r²SCAN+rVV10, with independent particles predicts that Sc₂Te₃ (space group C2/m, #12) (gap: own, wavelength: 193, period: 100, width: 30, height: 150) has a film's refractive index n at 193 nm of 1.62 and a film's extinction coefficient k at 193 nm of 1.43.

r²SCAN with the gap of G0W0 from r²SCAN, with independent particles gives SrCaSbI (space group R3m, #160) (gap: G0W0, wavelength: 193, period: 100, width: 30, height: 150) a film's refractive index n at 193 nm of 1.92 and a film's extinction coefficient k at 193 nm of 1.50.

r²SCAN, with independent particles gives Bi₂Te (space group P3̄m1, #164) (gap: HSE06, wavelength: 193, period: 100, width: 30, height: 150) a film's refractive index n at 193 nm of 1.37 and a film's extinction coefficient k at 193 nm of 1.31.